Calculated properties

| compound | space group | case | theory | longest P bond length in the first coordination shell [Å] | strain along the (100) plane normal [%] |
|---|---|---|---|---|---|
| GaAlB2P4 | Pm | -1.6% biaxial strain in the (100) plane | HSE06 | 2.329 | 0.711 |